Computed values

LDA+U run on SrFeOsO6 in P312 (remark: doubtful) finished: largest local magnetic moment (spin contribution) = 4.227 μB, mixing energy relative to SrOs2O6 and SrFe2O6 in the P-31m structure = -152.7 meV per atom
r2SCAN meta-GGA run on monoclinic Ho(SeO3)F in P2_1/c finished: m_e* = 1.60 mₑ
r2SCAN meta-GGA run on amorphous O45.45Si36.36N18.18, C interstitial (C_i), site-averaged, E_F at VBM, referenced to graphite (remark: the same calculation in HSE06 failed its lab check in oxides; a learned potential made the glass) finished: formation energy in charge state +2 = 1.82 eV, formation energy in charge state +1 = 2.53 eV, formation energy in charge state 0 = 3.22 eV, formation energy in charge state -1 = 6.25 eV, formation energy in charge state -2 = 10.25 eV
r²SCAN with spin–orbit coupling run on trigonal KSeO3F in P-3m1 finished: valence-band spin splitting = 0.00 meV, valence-band spin-splitting strength α_v = 0.00 eV Å, CB spin splitting = 0.00 meV, spin-splitting parameter α of the conduction band = 0.00 eV Å